First-principles data

Formula  Space group  Functional  Result
B2 AlCo  -  DFT-PBE  cell volume V (2 atoms) 23.18 Å³
Pb2TeSe  R-3m  r²SCAN+rVV10  cell volume V (hexagonal axes) 378.5 Å³; number of formula units Z 3
ordered Ta0.5Nb0.5C  P4/mmm  DFT-PBEsol  cell volume V (4 atoms) 43.93 Å³
FeLiF4  I-4  r²SCAN+U  cell volume V 290.3 Å³; number of formula units Z 2